1. MnV₃(OH)₁₂ [P1]: r2SCAN+U+rVV10 net moment 0.36 μB per atom